Simulation summary

Ti2La2SiO9 (C2/m) by r²SCAN shifted to the HSE06 gap → static index of refraction (electronic only) 2.06, optical dielectric constant 4.23, n(589 nm) 2.11, long-wavelength birefringence 0.098, birefringence value (Δn) at λ = 589 nm 0.109, Vd 29